Simulation summary

crystal  space group  functional  volume of the unit cell (4 atoms) [Å³]
L12 TaCo₃  Pm3̄m  DFT-r2SCAN  46.75